DFT results

Formula; Space group; System; Method; Remark; VBM depth below vacuum [eV]
wurtzite-derived ZnSiN2(010) surface; -; top layer N, then ZnSi, from the bulk band edges; HSE; -; 7.10
CaCO3; P-1; (001) surface, ending in O over CaC, from the bulk band edges; r²SCAN; -; 6.89
ordered BeTe0.75Se0.25(001) surface; P-4m2, no. 115; top layer a half layer of Be, then Te, Be, Te, Be and Se, from the bulk band edges; r²SCAN; -; 5.22
In2GaP2Sb(010) surface; Cm, no. 8; 4.2 Å thick film; GGA-PBEsol; -; 5.18
yttrium iodide (YI3); R-3, no. 148; (0001) surface plane, top layer 3 I, then 2 Y, from the bulk band edges; HSE; -; 6.99
SrMg2As2; P-3m1; (10-11) surface, 13.5 Å film; LDA; -; 3.81
Ba2Ni2ClF7(010) surface; P21/m, no. 11; top layer a half layer of F, then Ba2Ni2ClF, from the bulk band edges; HSE; -; 8.04
strontium lanthanum iron oxide (SrLaFeO4); I4mm, no. 107; (110) surface plane; r2SCAN+U; -; 5.13
Mo4S5Se2Te; Pm; sheet, 1 layer; r2SCAN+D3(BJ)-ATM+SOC; doubtful; 5.41
hexagonal SmH3(0001) surface; P-3c1, no. 165; top layer 3 H, then H, from the bulk band edges; r²SCAN; 4f levels left out; 4.62
Ba2Si5N8(001) surface; Pmn21, no. 31; top layer Si, then BaN2, from the bulk band edges; r²SCAN; -; 3.00
barium gallium oxide (BaGa2O4); Cmc21, no. 36; (110) surface plane, top layer GaO2, then Ba, from the bulk band edges; r²SCAN; -; 7.16